Calculated properties

crystal	symmetry	method	result
Ca3SrBa	Cmcm	DFT (r2SCAN)	modulus of the strontium nuclear quadrupole coupling e²Qq/h 16.6 MHz; highest nuclear quadrupole resonance frequency of strontium 2.74 MHz
Pd3Sc2Si	P63/mmc	DFT (r2SCAN)	modulus of the palladium nuclear quadrupole coupling e²Qq/h 106 MHz; highest nuclear quadrupole resonance frequency of palladium 31.6 MHz; principal EFG component Vzz at the Si site -0.97 ×10²¹ V/m²; asymmetry parameter η of the Si EFG tensor 0.00
CuPdNb	P-6m2	DFT (r2SCAN)	modulus of the palladium nuclear quadrupole coupling e²Qq/h 2.26 MHz; highest nuclear quadrupole resonance frequency of palladium 0.679 MHz; principal EFG component Vzz at the Cu site 2.99 ×10²¹ V/m²; asymmetry parameter η of the Cu EFG tensor 0.00; modulus of the copper nuclear quadrupole coupling e²Qq/h 15.9 MHz; highest nuclear quadrupole resonance frequency of copper 7.96 MHz
InBiTe	Pnma	r2SCAN+rVV10	modulus of the indium nuclear quadrupole coupling e²Qq/h 232 MHz; highest nuclear quadrupole resonance frequency of indium 38.6 MHz; principal EFG component Vzz at the Te site -14.1 ×10²¹ V/m²; asymmetry parameter η of the Te EFG tensor 0.42
V2CaO5	Pmmn	r2SCAN+U	modulus of the vanadium nuclear quadrupole coupling e²Qq/h 11.2 MHz; highest nuclear quadrupole resonance frequency of vanadium 2.37 MHz
CeKRb2Cl6	P21/c	r2SCAN+U	modulus of the potassium nuclear quadrupole coupling e²Qq/h 0.543 MHz; highest nuclear quadrupole resonance frequency of potassium 0.307 MHz
V5MoAl2	P-4m2	DFT (r2SCAN)	modulus of the aluminum nuclear quadrupole coupling e²Qq/h 0.297 MHz; highest nuclear quadrupole resonance frequency of aluminum 0.086 MHz
Sc10Ge3Sb3	P-62m	DFT (r2SCAN)	modulus of the antimony nuclear quadrupole coupling e²Qq/h 138 MHz; highest nuclear quadrupole resonance frequency of antimony 41.2 MHz
Cu3LuBa2O6	P4/mmm	r2SCAN+U	modulus of the lutetium nuclear quadrupole coupling e²Qq/h 166 MHz; highest nuclear quadrupole resonance frequency of lutetium 35.5 MHz
Ir2TaSc	Pm	DFT (r2SCAN)	modulus of the tantalum nuclear quadrupole coupling e²Qq/h 375 MHz; highest nuclear quadrupole resonance frequency of tantalum 79.1 MHz
lithium nitride hydride	I41/a	DFT (r2SCAN)	modulus of the nitrogen nuclear quadrupole coupling e²Qq/h 0.482 MHz; highest nuclear quadrupole resonance frequency of nitrogen 0.361 MHz; principal EFG component Vzz at the H site -0.106 ×10²¹ V/m²; asymmetry parameter η of the H EFG tensor 0.00; modulus of the hydrogen nuclear quadrupole coupling e²Qq/h 0.0073 MHz; highest nuclear quadrupole resonance frequency of hydrogen 0.0055 MHz
Al2Zn3Ca	Cmcm	DFT (r2SCAN)	modulus of the aluminum nuclear quadrupole coupling e²Qq/h 4.33 MHz; highest nuclear quadrupole resonance frequency of aluminum 1.24 MHz
SnMg2La	P4/mmm	DFT (r2SCAN)	modulus of the magnesium nuclear quadrupole coupling e²Qq/h 4.12 MHz; highest nuclear quadrupole resonance frequency of magnesium 1.16 MHz; principal EFG component Vzz at the Sn site 19.3 ×10²¹ V/m²; asymmetry parameter η of the Sn EFG tensor 0.00
LiAl(NH2)4	P21/c	r2SCAN+rVV10	modulus of the aluminum nuclear quadrupole coupling e²Qq/h 1.61 MHz; highest nuclear quadrupole resonance frequency of aluminum 0.435 MHz
NiZnMg2O4	P2/m	r2SCAN+U	modulus of the nickel nuclear quadrupole coupling e²Qq/h 0.284 MHz; highest nuclear quadrupole resonance frequency of nickel 0.149 MHz
Cs2H2P2O7	C2/c	DFT (r2SCAN)	modulus of the hydrogen nuclear quadrupole coupling e²Qq/h 0.142 MHz; highest nuclear quadrupole resonance frequency of hydrogen 0.112 MHz; principal EFG component Vzz at the P site 6.04 ×10²¹ V/m²; asymmetry parameter η of the P EFG tensor 0.97